First-principles data

monoclinic HgCu₂GeTeSe₃ in No. 8, calculated at 300 K / r2SCAN+rVV10 / lattice thermal conductivity within one 100 nm grain (a) 1.1 W/(m K) / lattice thermal conductivity within one 100 nm grain (b) 1.1 W/(m K) / lattice thermal conductivity within one 100 nm grain (c) 0.93 W/(m K)
tetragonal V₄MgO₉ in No. 85, calculated at 300 K / r2SCAN+U / lattice thermal conductivity within one 100 nm grain (a) 2.0 W/(m K) / lattice thermal conductivity within one 100 nm grain (b) 2.0 W/(m K) / lattice thermal conductivity within one 100 nm grain (c) 1.2 W/(m K)
CaNiSi2O6 in C2/c, at 600 K / r2SCAN+U / lattice thermal conductivity within one 100 nm grain (a) 2.9 W/(m K) / lattice thermal conductivity within one 100 nm grain (b) 2.7 W/(m K) / lattice thermal conductivity within one 100 nm grain (c) 5.1 W/(m K)
rhombohedral Ni₅Mg₃O₈ in No. 166, calculated at 300 K / r2SCAN+U / lattice thermal conductivity within one 100 nm grain (a) 12 W/(m K) / lattice thermal conductivity within one 100 nm grain (b) 12 W/(m K) / lattice thermal conductivity within one 100 nm grain (c) 9.9 W/(m K)